Calculated properties

| Compound | Symmetry | Functional | Result |
|---|---|---|---|
| defect chalcopyrite CdGa2Te4 | I-4 | PBEsol | volume of the conventional unit cell 439.3 Å³; number of atoms in the cell 14 |
| Mg6NiO8 | Fm-3m | r2SCAN+U | volume of the conventional unit cell (Z = 4) 577.2 Å³ |